First-principles data

Within r²SCAN, Ni2Pd7Te (C2/m) (remark: the magnetic order is undecided) is found to have a magnetic moment per formula unit of 0.00 μB.
Ca2VO4 (calcium vanadium oxide) (I4/mmm) was studied in HSE (remark: other calculations of this phase find no net moment), where its magnetic moment per formula unit equals 1.00 μB.
Within r²SCAN, Zn2Si2O3(PO4)2 (P1) is found to have a magnetic moment per formula unit of 0.00 μB.
the Pd-Au-In compound Pd4AuIn3 (P4/mmm) was studied in r²SCAN+rVV10, where its magnetic moment per formula unit equals 0.00 μB.
Within r²SCAN+rVV10, PuB6O12 (R-3) (remark: the magnetic order is undecided) is found to have a magnetic moment per formula unit of 2.00 μB.
SnCs2ICl3 (Cmc21) was studied in r²SCAN+rVV10, where its magnetic moment per formula unit equals 0.00 μB.
Ba2FeNbO6 (I4/mmm) was studied in WC (remark: another spin order may be lower), where its magnetic moment per formula unit equals 4.86 μB.
K2MnPdF6 (potassium manganese palladium fluoride) (P4/m) was studied in r²SCAN+U, where its magnetic moment per formula unit equals 0.00 μB.
LiScW2O8 (C2/c) was studied in r²SCAN+rVV10, where its magnetic moment per formula unit equals 0.00 μB.
Within GGA-PBE, Sr3Fe8B6 (strontium iron boride) (Fmmm) (remark: another spin order may be lower) is found to have a magnetic moment per formula unit of 9.11 μB.
rutile FeF2 was studied in mBJ, where its magnetic moment per formula unit equals 0.00 μB.
Within GGA-PBEsol, EuTaS4 (europium tantalum sulfide) (C2/c) (remark: another spin order may be lower) is found to have a magnetic moment per formula unit of 6.14 μB.
the Fe-Al compound Fe7Al2 (P-3m1) was studied in r²SCAN-L, where its magnetic moment per formula unit equals 15.89 μB.
TaCrN2 (tantalum chromium nitride) (P-6) was studied in GGA-PBE (remark: another spin order may be lower), where its magnetic moment per formula unit equals 1.14 μB.
BiSr2BaI2Br (P4/mmm) was studied in r²SCAN, where its magnetic moment per formula unit equals 0.00 μB.
Sc3NbBe4Si4 (scandium niobium beryllium silicide) (P-3m1) was studied in r²SCAN, where its magnetic moment per formula unit equals 0.00 μB.
Within HSE, the Pu-Pt compound PuPt3 (Pm-3m) (remark: doubtful) is found to have a magnetic moment per formula unit of 4.21 μB.
the Pd-Mn compound Pd8Mn (I4/mmm) was studied in PBEsol+SOC, where its magnetic moment per formula unit equals 5.32 μB.
Sc6WC6 (scandium tungsten carbide) (R-3) was studied in r²SCAN, where its magnetic moment per formula unit equals 0.00 μB.
CaNi2H2 (calcium nickel hydride) (I4/mmm) was studied in r²SCAN (remark: the magnetic order is undecided), where its magnetic moment per formula unit equals 1.14 μB.
the Fe-Co-Ni compound Fe5Co4Ni (P4/m) was studied in GGA-PBEsol (remark: another spin order may be lower), where its magnetic moment per formula unit equals 21.06 μB.
the La-Rh-Au compound La2Rh2Au (Cmmm) was studied in r²SCAN, where its magnetic moment per formula unit equals 0.00 μB.
Ga4Sb3As (P3m1) was studied in r²SCAN+rVV10, where its magnetic moment per formula unit equals 0.00 μB.
Within r²SCAN, Pt2ZrO4 (I41/a) is found to have a magnetic moment per formula unit of 0.00 μB.